Within CHGNet 0.3.0 (machine-learned potential), PuMn2Si2 [I4/mmm] is found to have a unit cell volume of 148.5 Å³, a number of atoms in the cell of 10 and a volume per atom of 14.85 Å³.
HgSn7S8 [Pmc21] was studied in r2SCAN+rVV10, where its unit cell volume equals 795.8 Å³ and its number of atoms in the cell equals 32.
Au2InAl [P21/m] was studied in r2SCAN, where its unit cell volume (8 atoms) equals 152.0 Å³.
Within r2SCAN, Co4Sb4SeS3 [R3] is found to have a unit cell volume (hexagonal axes, 36 atoms) of 607.7 Å³ and a volume per atom of 16.88 Å³.
BaSn2Te3 [P-3m1] was studied in BLYP, where its unit cell volume equals 236.3 Å³ and its number of formula units Z equals 1.
Within r2SCAN, ZrPd3Cd2 [P-3m1] is found to have a unit cell volume (Z = 1) of 104.6 Å³ and a volume per atom of 17.43 Å³.
Within r2SCAN, TbHg3 [P63/mmc] is found to have a unit cell volume (Z = 2) of 186.8 Å³ and a volume per atom of 23.35 Å³.
Within HISS, VCoSi2 [P4/nmm] is found to have a unit cell volume (8 atoms) of 94.55 Å³.